Calculated properties

Compound  Symmetry  Functional  Result
Li2ZnGeBr6  P1  r2SCAN+rVV10  effective hole mass 9° away from the [111] direction 0.99 m₀; effective hole mass 17° away from the [01−1] direction 2.7 m₀; effective hole mass 11° away from the [1−1−1] direction 3.8 m₀
SrBiAlS4  P21/m  r2SCAN+rVV10  hole eff. mass (b direction) 0.55 m₀; hole effective mass at 11° from the normal to the ab plane 1.9 m₀; hole effective mass m_h* at 11° from [100] 4.3 m₀
LaAmI4  C2/c  r2SCAN+rVV10  hole mass parallel to the c-axis 0.13 m₀; hole effective mass perpendicular to the bc plane 13 m₀; hole eff. mass (b direction) 29 m₀
Nb3SI3Cl4  P3m1  r2SCAN+rVV10  m* of holes parallel to the (001) plane 4.6 m₀; hole mass parallel to the c-axis 17 m₀
C16H16Ag2F6N2O6S4  P-1  r2SCAN+rVV10  hole effective mass m_h* at 9° from [100] 4.9 m₀; hole mass m_h at 8° off the b-axis 7.4 m₀; hole effective mass at 4° from the normal to the ab plane 42 m₀
potassium lutetium sulfide (KLuS2)  R-3m  r²SCAN  m* of holes parallel to the (001) plane 0.57 m₀; hole mass parallel to the c-axis 4.3 m₀
potassium orthosilicate (K4SiO4)  P21/c  r²SCAN  hole eff. mass (b direction) 8.0 m₀
Zr3Br2Cl4  P3m1  r2SCAN+rVV10  m* of holes parallel to the (001) plane 0.45 m₀
Li3FeIn2O6  C2/m  r2SCAN+U  hole eff. mass (b direction) 3.0 m₀; hole effective mass at 14° from the normal to the ab plane 3.4 m₀; hole effective mass m_h* at 14° from [100] 13 m₀
PaSbH2  R-3m  r²SCAN  m* of holes parallel to the (001) plane 1.5 m₀; hole mass parallel to the c-axis 1.5 m₀
Ba2CmF8  C2/m  r²SCAN  hole eff. mass (b direction) 7.0 m₀; effective hole mass 29° away from the [101] direction 8.5 m₀; effective hole mass 25° away from the [10−1] direction 13 m₀
LiCuPuSe3  Cmcm  r²SCAN  hole mass parallel to the c-axis 1.8 m₀; m_h* (∥ a) 6.9 m₀
Tl2Pb(TeO3)2  R-3m  r2SCAN+rVV10  m* of holes parallel to the (001) plane 2.2 m₀; hole mass parallel to the c-axis 1.8 m₀
Ba2CdP2  Cmc21  r2SCAN+rVV10  m_h* (∥ a) 0.29 m₀; hole eff. mass (b direction) 0.83 m₀; hole mass parallel to the c-axis 1.3 m₀
CsOsWO6  Imma  r²SCAN  m_h* (∥ a) 0.65 m₀; hole mass parallel to the c-axis 3.4 m₀; hole eff. mass (b direction) 5.5 m₀
kesterite Cu2ZnGeS4  I-4  r²SCAN  m* of holes parallel to the (001) plane 1.0 m₀; hole mass parallel to the c-axis 0.80 m₀